r2SCAN+rVV10 run on HfPu2Se6Tl2 (space group C2/m) finished: unit cell volume = 667.5 Å³, number of atoms in the cell = 22
HSE06 run on Al3Ga4InN8 (space group R3m) finished: volume of the conventional unit cell (hexagonal axes) = 551.2 Å³, number of formula units Z = 3
HSE06 run on Au2Ba2CdMg4Zn (space group P4mm) finished: volume of the unit cell = 539.0 Å³, number of atoms in the cell = 20
GFN1-xTB (tight binding) run on CGeSi2 (space group R3m) finished: unit cell volume (hexagonal axes, 12 atoms) = 199.1 Å³
PET-OMat-S (machine-learned potential) run on CuNi2Sn (space group P4/mmm) finished: volume of the unit cell = 53.33 Å³, number of formula units Z = 1, volume per atom = 13.33 Å³
HSE06 run on Ge2Lu2Zn (space group Immm) finished: unit cell volume (Z = 2) = 202.4 Å³
r²SCAN run on Au2HfTi (space group P4mm) finished: unit cell volume = 72.40 Å³, number of formula units Z = 1
PBEsol run on HfMgNi4 (space group F-43m) finished: cell volume V = 307.7 Å³, number of atoms in the cell = 24, volume per atom = 12.82 Å³